## YBi2O4Cl in No. 123
PBEsol results
softest optical mode frequency at q = 0 (negative if unstable): 56.76 1/cm
lattice thermal conductivity (κ_xx + κ_yy + κ_zz)/3 at 300 K: 7.208 W/mK
basal-plane (⊥ c) lattice thermal conductivity at T = 300 K: 10.19 W/mK
mean κ_lat of the monoisotopic crystal at T = 300 K: 7.230 W/mK